First-principles data

When tetragonal C1 Ge6 Si3 (space group I4̄m2, no. 119) is calculated with SCAN (remark: doubtful: it includes the strain energy of another functional's geometry), the ΔHf is 0.27 eV per atom.

We ran r2SCAN on rhombohedral P1 S3 U4 (space group R3̄m, no. 166) and found that its ΔHf is -1.67 eV per atom.

We ran r2SCAN on tetragonal intermetallic Hf₂AuZn (space group P4/mmm, no. 123) and found that its ΔHf is -0.32 eV per atom.

We ran HSE06 on tetragonal intermetallic La₄AgIn (space group P4/mmm, no. 123) (remark: doubtful: it includes the strain energy of another functional's geometry) and found that its ΔHf is -0.26 eV per atom.

We ran r²SCAN+rVV10 on tetragonal rubidium palladium selenide (Rb₂PdSe₁₆) (space group P4̄b2, no. 117) and found that its ΔHf is -0.31 eV per atom.

When Ti5Cr2C7 (space group P-1) is calculated with r2SCAN, the ΔHf is -0.65 eV per atom.

We ran r2SCAN on tetragonal intermetallic MoNi₄Pd₃ (space group I4/mmm, no. 139) and found that its ΔHf is 0.04 eV per atom.

When orthorhombic calcium silver silicide (CaAg₃Si₂) (space group Cmmm, no. 65) is calculated with optB88-vdW, the ΔHf is -0.09 eV per atom.